{"compound": "CsScTeSe", "space_group": "P6₃mc", "method": "r2SCAN+rVV10", "magnetic moment [μB per formula unit]": 0.00}
{"compound": "Hg2CuTi-type Ti₂CoAl", "method": "LDA", "remark": "another spin order may be lower", "total magnetic moment [μB per formula unit]": 1.99}
{"compound": "Sn3IrPO4", "space_group": "R3", "method": "r2SCAN+rVV10", "magnetic moment [μB per formula unit]": 0.00}
{"compound": "CrVTeBr3", "space_group": "Pm", "method": "r2SCAN+U+rVV10", "remark": "the magnetic order is undecided", "total magnetic moment [μB per formula unit]": 6.0}